compound & space group & case & functional & remark & result \\
\hline
rhombohedral TiBaO$_{3}$ & - & neutral v$_{Ti}$ defect, Ti-rich growth conditions & r²SCAN & - & formation energy of the unrelaxed defect 17.12 eV; Δμ$_{tot}$ 2 Bohr magnetons \\
Mn$_{5}$B$_{3}$ & I4/mcm, tetragonal & - & r²SCAN & - & bulk modulus K 192 GPa \\
interface between NiAl(110) and Al$_{2}$O$_{3}$(11$\bar{2}$0) (corundum structure) & - & - & r2SCAN+rVV10 & - & interfacial separation 1.80 Å \\
VCr$_{2}$ScO$_{6}$ & R3, rhombohedral & at a temperature of 600 K & r2SCAN+U & - & upper cut-off frequency enclosing 50% of the integrated spectral thermal conductivity κ(ω) for 100 nm grains 128 1/cm; upper cut-off frequency enclosing 90% of the integrated spectral thermal conductivity κ(ω) for 100 nm grains 283 1/cm \\
Zn$_{2}$AuPt & Pmmm, orthorhombic & - & r²SCAN & - & bare plasma frequency ω$_{pl}$ 7.59 eV; RMS Fermi velocity 11.2 ×10⁵ m/s; ρλ 10.5 ×10⁻¹⁶ Ω m²; plasma frequency along the direction where it is lowest 6.41 eV; plasma frequency along the direction where it is highest 9.10 eV; resistivity scaling figure of merit ρλ for the best axis 7.62 ×10⁻¹⁶ Ω m² \\
orthorhombic TiY$_{2}$O$_{5}$ & Pnma, orthorhombic & N$_{O}$ defect, on the 4c site with fractional coordinates (0.27, 0.25, 0.38) & r2SCAN with HSE06 band edges & further charges may be stable & trap level E$_{t}$ − E$_{v}$ (+3/+2) 1.07 eV; trap depth E$_{c}$ − E$_{t}$ (+3/+2) 4.12 eV; trap level E$_{t}$ − E$_{v}$ (0/-1) 2.10 eV; trap depth E$_{c}$ − E$_{t}$ (0/-1) 3.09 eV \\
Ga$_{3}$RbS$_{5}$ & P2$_{1}$/c, monoclinic & - & r2SCAN+rVV10 & - & DOS-weighted average of E − E$_{VBM}$ over occupied S 3p states -1.95 eV \\
V$_{3}$Nb$_{4}$FeSe$_{20}$ & Pm, monoclinic & - & r2SCAN+rVV10 & - & magnetization 0.11 T; Fermi-level spin polarization 42 % \\